{"formula": "PtS (platinum(II) sulfide)", "sg": "#131", "xc": "PBEsol", "cell volume [Å³]": 73.23, "number of atoms in the cell": 4}
{"formula": "Y3Ag4Al4", "sg": "#71", "xc": "r²SCAN", "cell volume [Å³]": 457.2, "number of formula units Z": 2, "volume per atom [Å³]": 20.78}
{"formula": "ZrTeSe", "sg": "#156", "xc": "r2SCAN+D4", "cell volume [Å³]": 86.67, "number of atoms in the cell": 3}
{"formula": "Hf3InN4", "sg": "#221", "xc": "PBEsol", "cell volume [Å³]": 94.59, "number of formula units Z": 1}
{"formula": "Li5BO4", "sg": "#63", "xc": "r2SCAN+rVV10", "cell volume (40 atoms) [Å³]": 315.2, "volume per atom [Å³]": 7.880}
{"formula": "L21 Co2FeSi", "xc": "SevenNet-0 (machine-learned potential)", "cell volume [Å³]": 178.6, "number of formula units Z": 4, "volume per atom [Å³]": 11.16}
{"formula": "Fe2P2O7 (ferrous pyrophosphate)", "sg": "#31", "xc": "r2SCAN+U", "cell volume (Z = 2) [Å³]": 359.7, "volume per atom [Å³]": 16.35}
{"formula": "Na3TaSe4", "sg": "#121", "xc": "MS-PBEl", "cell volume [Å³]": 533.3, "number of formula units Z": 2}
{"formula": "SrMgF4", "sg": "I41/a", "xc": "vdW-DF2", "cell volume (24 atoms) [Å³]": 360.1}
{"formula": "Ta2MoC2", "sg": "#160", "xc": "r²SCAN", "cell volume (hexagonal axes, Z = 3) [Å³]": 184.8}
{"formula": "KAuTe2", "sg": "#127", "xc": "LDA", "cell volume [Å³]": 241.6, "number of atoms in the cell": 8}
{"formula": "W3MoS8", "sg": "#44", "xc": "rev-vdW-DF2", "cell volume [Å³]": 432.5, "number of atoms in the cell": 24}